First-principles data

| Compound | Space group | Case | Method | Result |
|---|---|---|---|---|
| Mg2Ni3Si | R-3m | -2% uniaxial strain along [0001] | MS2 | DOS within ~0.2 eV of E_F 0.362 states/eV per atom |
| GaCoGe | P4/nmm, no. 129 | -1.2% biaxial strain in the (001) plane | rSCAN | DOS within ~0.2 eV of E_F 0.311 states/eV per atom; spin polarization near E_F 21.79 %; largest local spin magnetic moment μ_spin 0.650 Bohr magnetons |
| Sc2Te | - | (100)-oriented slab, about 8 Å thick | GGA-PBEsol | DOS within ~0.2 eV of E_F 1.360 states/eV per atom |
| AuYMg2 (100) surface | Cmcm, no. 63 | 10.9 Å film | DFT-LDA | DOS within ~0.2 eV of E_F 0.713 states/eV per atom |
| LaInSiSn | Pmmm, no. 47 | - | HSE | DOS within ~0.2 eV of E_F 0.440 states/eV per atom; mean carrier speed at the Fermi energy 7.650 10⁵ m/s |
| Zr3Te2 | I4/mmm, no. 139 | - | r2SCAN+rVV10 | DOS within ~0.2 eV of E_F 0.420 states/eV per atom |
| CsBC | P-6m2, no. 187 | - | DFT-LDA | DOS within ~0.2 eV of E_F 0.084 states/eV per atom |
| NbTi5 | Amm2, no. 38 | -2% uniaxial strain along [001] | GGA-PBEsol | DOS within ~0.2 eV of E_F 1.425 states/eV per atom; E(ε) − E(0) 2.498 meV atom⁻¹; σ (uniaxial, tension positive) -1.910 GPa |